Calculated properties

- anatase (TiO$_2$), Se dopant on an O site (Se$_\text{O}$): r2SCAN with HSE06 band edges (remark: further charges may be stable) charge-state transition level (0/2+) referenced to the VBM 2.41 eV, charge-state transition level (0/2+) under the CBM 1.23 eV
- monoclinic Li$_4$(OH)$_3$Cl in #11: DFT-r2SCAN C46 1.6 GPa
- orthorhombic Ca$_3$ZnSn$_2$ in #62: DFT-r2SCAN total magnetic moment per atom 0.0 Bohr magnetons per atom
- Nb3Mo3B4 in Amm2: DFT-r2SCAN compression modulus 283 GPa
- monoclinic Cd$_3$Ga$_2$Si$_2$As$_2$P$_2$S$_4$ in #7: DFT-r2SCAN formation energy -0.6 eV atom⁻¹
- tetragonal CeNi$_9$Si$_2$ in #141: DFT-r2SCAN CIELAB lightness 85, CIELAB a* (+ red, − green) -1, color parameter b* 4, chroma in the CIE L*a*b* colour space 5
- monoclinic CaGe$_2$O$_5$, Co dopant on a Ca site (Co$_\text{Ca}$), 1 in 4: DFT-r2SCAN cell spin magnetic moment 3 μ_B, highest spin moment of any atom 2.643 μ_B
- monoclinic SrWO$_4$ in #14: r2SCAN+U total magnetic moment per atom 0.0 Bohr magnetons per atom
- triclinic Zn$_2$FeWO$_6$ in #1: r2SCAN+U effective mass of holes at 15° to the b-axis 15 m0
- RbHgCl3 in C2/m: r2SCAN+rVV10 per-atom electron population of the occupied Rb(4p) states 6.0, occupied Rb 4p band centre relative to the VBM -8.50 eV, per-atom electron population of the occupied Hg(5d) states 10, occupied Hg 5d band centre relative to the VBM -5.06 eV, per-atom electron population of the occupied Cl(3p) states 5.6, occupied Cl 3p band centre relative to the VBM -1.19 eV
- orthorhombic Bi$_2$WO$_6$ in #41, -4.5% biaxial strain in the (001) plane, other dimensions held: DFT-PBEsol (remark: doubtful) CBM effective mass 1.20 m0
- orthorhombic ZrTiW in #74: PET-OMat-S (machine-learned potential) formation energy 0.0 eV atom⁻¹
- tetragonal CoIr$_5$ in #123: DFT-PBEsol lowest ω$_{opt}$(Γ) (< 0 if imaginary) 84.41 cm^-1
- orthorhombic Sb$_3$AsS$_6$ in #26: r2SCAN and r2SCAN+rVV10 static dielectric constant κ 79
- monoclinic Ca$_4$GeN$_4$ (100) surface in #14, top layer Ca, then N: DFT-r2SCAN γ$_{surf}$ 1.2 J/m²
- tetragonal YPd$_5$Si in #123: DFT-r2SCAN (remark: metallic, and in good metals electrons carry most of the heat) Wiedemann–Franz electronic thermal conductivity at 300 K 120 W/m-K, K/G 2.57, compressional wave velocity 4.98 km s⁻¹, transverse elastic wave velocity v$_t$ 2.52 km s⁻¹, average sound speed v$_{avg}$ 2.83 km s⁻¹, Θ$_D$ 332 K, κ$_{min}$ 0.87 W/m-K
- antiperovskite Mn3CuN in Pm-3m: DFT-r2SCAN (remark: metallic, and in good metals electrons carry most of the heat) K/G 1.34, compressional wave velocity 6.31 km s⁻¹, transverse elastic wave velocity v$_t$ 3.86 km s⁻¹, average sound speed v$_{avg}$ 4.27 km s⁻¹, Θ$_D$ 552 K, κ$_{min}$ 1.5 W/m-K
- orthorhombic CoPt$_3$Cu$_5$ in #42: DFT-r2SCAN average volume per atom 13 Å³/atom
- rutile MnF$_2$ in #136: r2SCAN+rVV10 theoretical VBM–CBM gap 2.9 eV [expt.: band gap = 9.0 eV (rutile)]
- rhombohedral SrMo$_6$Se$_8$ in #148, Cr dopant on a Mo site (Cr$_\text{Mo}$), 1 in 12: DFT-PBEsol D(E) averaged from about 0.4 eV below to about 0.4 eV above E$_F$ 0.431 states/eV per atom
- tetragonal Fe$_5$GaGe$_2$ in #139: DFT-r2SCAN rigidity modulus 59 GPa, Young's modulus 155 GPa
- triclinic C$_2$H$_8$Ag$_2$ClN$_5$O$_3$S$_2$ in #2: DFT-HSE06 theoretical minimum vertical gap between the valence and conduction bands 3.73 eV, theoretical band gap including spin-orbit coupling 3.71 eV
- monoclinic Ca$_4$Ti$_4$O$_{11}$ in #6: r2SCAN+U largest local spin moment inside an integration sphere 0.29 μ_B
- monoclinic Mg$_2$Pd$_4$Pt$_3$ in #12: DFT-r2SCAN Pd 4d PDOS at E$_F$ (states/eV/Pd atom) 0.87, Pt 5d PDOS at E$_F$ (states/eV/Pt atom) 1.07
- tetragonal Ba$_2$Pd$_3$AgGe$_4$ in #115: DFT-r2SCAN N(E$_F$) 0.52 per eV per atom
- MnCo2PtNi4 in P4/mmm: MACE-MPA-0 (machine-learned potential) elastic stiffness coefficient c$_{44}$ 130.4 GPa, VRH Poisson's ratio 0.283, isotropic aggregate V$_P$ 5.534 km s⁻¹, polycrystalline shear wave velocity 3.043 km s⁻¹, Debye temperature derived from elastic moduli 442.4 K
- Rb2LiNbCl6 in C2/m: r2SCAN+rVV10 total magnetic moment per atom 0.0 Bohr magnetons per atom
- BaTiAs2 in P63/mmc: MS2 theoretical VBM–CBM gap 0.0 eV
- rhombohedral GaInSSe in #160, on the lattice of ScInSSe: DFT-PBEsol average nearest-neighbor distance 2.674 Å, ⟨d$_{NN}$⟩ (Ga site, 6-fold coordination) 2.578 Å
- cubic K$_2$SnCl$_6$: r2SCAN+rVV10 zz component of the K electric-field-gradient tensor in its principal axis system 0.00 ×10²¹ V/m², zz component of the Sn electric-field-gradient tensor in its principal axis system 0.00 ×10²¹ V/m², zz component of the Cl electric-field-gradient tensor in its principal axis system 15.4 ×10²¹ V/m², Cl quadrupolar asymmetry parameter η$_Q$ 0.00, magnitude of C$_Q$(Cl) 30.4 MHz, highest nuclear quadrupole resonance frequency of chlorine 15.2 MHz
- CrMnAlB2 in Amm2: DFT-r2SCAN per-atom electron population of the occupied B(2p) states 2.6, DOS-weighted average of E − E$_F$ over occupied B 2p states -5.65 eV
- tetragonal CeBiNTe$_2$ (001) surface in #129: DFT-r2SCAN valence band maximum below the vacuum level 5.0 eV